DFT results

Calculations on HfZrW$_4$ in F$\bar{4}$3m with DFT-PBEsol yield a conventional cell volume of 432.6 Å³, a number of formula units Z of 4 and a volume per atom of 18.03 Å³.

Calculations on Ni$_2$Pd$_4$Co$_3$In$_3$ in P3m1 with DFT-PBEsol yield a conventional cell volume of 170.1 Å³ and a number of atoms in the cell of 12.

With r2SCAN+U, we obtain for CoMnF$_5$ in C2/c a conventional cell volume (28 atoms) of 356.7 Å³.

Calculations on Ba$_4$ZnCd in P4/nmm with DFT-PBEsol yield a conventional cell volume of 500.0 Å³ and a number of formula units Z of 2.

Calculations on Cd$_3$S$_2$Te in I4/mmm with MACE-MPA-0 (machine-learned potential) yield a conventional cell volume (12 atoms) of 284.7 Å³ and a volume per atom of 23.73 Å³.

With r2SCAN+rVV10, we obtain for Ag$_2$ZrBr$_6$ in C2/m a conventional cell volume (Z = 2) of 534.8 Å³ and a volume per atom of 29.71 Å³.

Calculations on Y$_5$Co$_2$Ag$_2$ in P$\bar{1}$ with DFT-r2SCAN yield a conventional cell volume (18 atoms) of 423.4 Å³.

With DFT-PBEsol, we obtain for Ta4Nb3 in P6/mmm a conventional cell volume (Z = 1) of 126.3 Å³.

With DFT-r2SCAN, we obtain for YC$_2$ (yttrium dicarbide) in C2/m a conventional cell volume of 158.5 Å³ and a number of formula units Z of 4.

Calculations on Na$_4$Cl$_3$Br in Pm$\bar{3}$m with AM05 yield a conventional cell volume of 191.7 Å³ and a number of formula units Z of 1.

Calculations on ZrRuCo$_4$ in F$\bar{4}$3m with SevenNet-0 (machine-learned potential) yield a conventional cell volume (Z = 4) of 306.9 Å³.

With r2SCAN+rVV10, we obtain for AgSnBi in I4mm a conventional cell volume of 149.2 Å³ and a number of formula units Z of 2.